Simulation summary

Calculations on HfZrO4 (No. 115) (P = 10 GPa) with GGA-PBEsol yield a lowest optical phonon at the zone centre (negative if imaginary) of 132.1 cm⁻¹, a mean electronic relative permittivity of 5.417, a lattice thermal conductivity along the c axis at 300 K of 6.575 W/(m K), a long-wavelength refractive index (mean over directions) of 2.328 and a birefringence (extraordinary less ordinary index) of -0.081. Calculations on CO2 (No. 136) with r2SCAN+D3(BJ) yield a lowest optical phonon at the zone centre (negative if imaginary) of 102.5 cm⁻¹.